We ran DFT-r2SCAN on CsBa2Ni2H11 (space group I4/mmm) and found that its energy above the hull (EAH) is 22 meV/atom, its atomisation energy per atom is 2.85 eV per atom and its mass density is 4.00 g/cm³.
When Ca₃N (space group R3̄c) is calculated with DFT-r2SCAN, the mass density is 1.89 g/cm³, the energy relative to competing phases is 30 meV/atom, the atomisation energy per atom is 3.40 eV per atom and the DOS at EF is 0.53 per eV per atom.
We ran r²SCAN+U on Fe2Ti3V(PO4)6 (space group P1) and found that its elastic stiffness constant C11 is 207 GPa, its elastic stiffness constant C12 is 110 GPa, its elastic stiffness constant C13 is 102 GPa, its elastic stiffness constant C22 is 202 GPa, its elastic stiffness constant C23 is 112 GPa and its elastic stiffness constant C33 is 222 GPa.
We ran DFT-HSE06 on BaSrRu₂O₆ (space group Imm2) (-0.75% uniaxial strain along [001]) and found that its total magnetic moment per atom is 0.4 μ_B/atom.
We ran DFT-HSE06 on Mg₃Si₂ (space group P4/mbm) and found that its average volume per atom is 19 Å³ per atom.
We ran DFT-r2SCAN on TaMo₁₀ (space group C2/m) and found that its average volume per atom is 16 Å³ per atom.
We ran r²SCAN shifted to the HSE06 gap on K2UPuN4 (space group P2/m) and found that its calculated onset energy in excess of the band gap Eg is 0.14 eV, its lowest photon energy with direct absorption coefficient α_dir ≥ 10 μm⁻¹ is 2.15 eV, its optical absorption coefficient for vertical transitions at a wavelength of 589 nm is 6.8 per μm and its ideal PCE at 0.5 μm absorber thickness (direct transitions only) is 22.0 %.
We ran DFT-r2SCAN on HfZr3 (space group Pmm2) and found that its unscreened Drude plasma energy is 3.91 eV, its lowest plasmon energy ħω_pl is 8.07 eV, its plasmonic figure of merit −ε′/ε″ at 633 nm is 0.11, its total solar absorptance of an opaque surface is 38 %, its luminous transmittance of a 10 nm thick film is 15 % and its spectral width of the hyperbolic regime is 0.00 eV.